First-principles data

* Ca5AgGa4 [P4/mmm]: r2SCAN meta-GGA plasma frequency 5.73 eV, rms Fermi velocity 8.26 ×10⁵ m/s, resistivity times mean free path 12.9 ×10⁻¹⁶ Ω m², lowest plasma frequency 5.06 eV, highest plasma frequency 6.03 eV, resistivity times mean free path along best axis 11.6 ×10⁻¹⁶ Ω m²
* AuSbTe [P3m1]: r2SCAN+rVV10 plasma frequency 6.38 eV, rms Fermi velocity 9.99 ×10⁵ m/s, resistivity times mean free path 13.0 ×10⁻¹⁶ Ω m², lowest plasma frequency 6.33 eV, highest plasma frequency 6.48 eV, resistivity times mean free path along best axis 12.3 ×10⁻¹⁶ Ω m²